DFT results

Task: estimate the PBE+D3(BJ) result for Mo4S2Se3Te3 (space group Pm).
Answer: unit cell volume 250.8 Å³ and number of formula units Z 1

Task: estimate the MACE-MPA-0 (machine-learned potential) result for Cd2ZnS2Te (space group Cm).
Answer: unit cell volume 329.7 Å³ and number of formula units Z 2

Q: What does DFT (r2SCAN) give for Sr2ZnO2(SO4) (space group Pca21)?
A: The unit cell volume (40 atoms) is 580.8 Å³ and the volume per atom is 14.52 Å³.

Q: What does r2SCAN+rVV10 give for ZnGa3ON3 (space group P3m1)?
A: The unit cell volume (8 atoms) is 91.12 Å³.

Q: What does DFT (r2SCAN) give for Hf11N12 (hafnium nitride) (space group P-1)?
A: The unit cell volume (Z = 1) is 274.8 Å³.

Task: estimate the DFT (r2SCAN) result for Ba3WO6 (barium tungsten oxide) (space group Fm-3m).
Answer: unit cell volume 695.4 Å³, number of formula units Z 4 and volume per atom 17.38 Å³

Task: estimate the r2SCAN+rVV10 result for antiperovskite La3InO (space group Pm-3m).
Answer: unit cell volume (Z = 1) 129.7 Å³ and volume per atom 25.94 Å³

Q: What does vdW-DF2 give for Sr2Cu2InSi (space group P4mm)?
A: The unit cell volume is 157.0 Å³ and the number of formula units Z is 1.

Task: estimate the DFT (r2SCAN) result for Cu2In2Se3S (space group C2).
Answer: unit cell volume 378.4 Å³ and number of formula units Z 2

Q: What does CHGNet 0.3.0 (machine-learned potential) give for K2Ni3SbO8 (space group R-3m)?
A: The unit cell volume (hexagonal axes) is 567.5 Å³ and the number of atoms in the cell is 42.

Task: estimate the BLYP result for BaIr2P2 (space group I4/mmm).
Answer: unit cell volume 215.2 Å³, number of atoms in the cell 10 and volume per atom 21.52 Å³

Task: estimate the DFT (PBE) result for Au.
Answer: unit cell volume 71.63 Å³ and number of atoms in the cell 4

Q: What does DFT (PBE) give for HfZrFeAl (space group F-43m)?
A: The unit cell volume (16 atoms) is 271.4 Å³ and the volume per atom is 16.96 Å³.

Task: estimate the DFT (PBEsol) result for Ta3Sb2 (tantalum antimonide) (space group R-3m).
Answer: unit cell volume (hexagonal axes, Z = 6) 622.2 Å³

Task: estimate the DFT (r2SCAN) result for Mg15Hf48ZnN16 (magnesium hafnium zinc nitride) (space group Fmm2).
Answer: unit cell volume 5648 Å³, number of formula units Z 4 and volume per atom 17.65 Å³

Q: What does DFT (PBEsol) give for AgZn5 intermetallic (space group Cmmm)?
A: The unit cell volume (Z = 2) is 172.4 Å³.

Q: What does DFT (r2SCAN) give for velikite (Cu2HgSnS4)?
A: The unit cell volume (Z = 2) is 341.2 Å³.

Q: What does DFT (PBE) give for ReO3 (rhenium oxide) (space group P-31c)?
A: The unit cell volume (Z = 4) is 194.1 Å³.

Q: What does DFT (PBE) give for Bi-I?
A: The unit cell volume (hexagonal axes) is 221.0 Å³ and the number of atoms in the cell is 6.

Q: What does GFN1-xTB (tight binding) give for In5PAs4 (space group R3m)?
A: The unit cell volume (hexagonal axes) is 832.7 Å³ and the number of formula units Z is 3.

Q: What does PBE+D3(BJ) give for TaWMo2S8 (tantalum tungsten molybdenum sulfide) (space group Pmm2)?
A: The unit cell volume (Z = 1) is 211.3 Å³.

Q: What does HSE06+D3 give for MgGeI4 (space group C2/m)?
A: The unit cell volume is 397.9 Å³ and the number of formula units Z is 2.

Q: What does DFT (PBEsol) give for CuBS2 (space group I-42d)?
A: The unit cell volume is 220.5 Å³, the number of atoms in the cell is 16 and the volume per atom is 13.78 Å³.

Task: estimate the r2SCAN+rVV10 result for V2O5 (vanadium oxide) (space group Fdd2).
Answer: unit cell volume 895.4 Å³, number of formula units Z 8 and volume per atom 15.99 Å³

Task: estimate the r2SCAN+rVV10 result for Ni2Hf2SeS3 (space group P3m1).
Answer: unit cell volume 136.7 Å³ and number of formula units Z 1

Q: What does DFT (r2SCAN) give for LiSrAuS2 (lithium strontium gold sulfide) (space group P2/c)?
A: The unit cell volume is 227.6 Å³ and the number of atoms in the cell is 10.

Q: What does DFT (r2SCAN) give for Y3ZrO (yttrium zirconium oxide) (space group Pm-3m)?
A: The unit cell volume (5 atoms) is 116.6 Å³.

Task: estimate the SevenNet-0+D3(BJ) (machine-learned potential) result for Mg4Ge2SnSiN8 (space group P1).
Answer: unit cell volume 192.0 Å³ and number of formula units Z 1

Q: What does DFT (PBE) give for SiWO5 (space group I4mm)?
A: The unit cell volume is 211.1 Å³ and the number of formula units Z is 2.

Q: What does WC give for CdZn2SeTe2 (space group P3m1)?
A: The unit cell volume is 166.9 Å³ and the number of atoms in the cell is 6.

Q: What does rVV10 give for Fe2BiNbO6 (iron bismuth niobium oxide) (space group R3)?
A: The unit cell volume (hexagonal axes, Z = 3) is 374.0 Å³.

Task: estimate the DFT (r2SCAN) result for TiCoNi2Al2 intermetallic (space group Cmmm).
Answer: unit cell volume (Z = 2) 145.5 Å³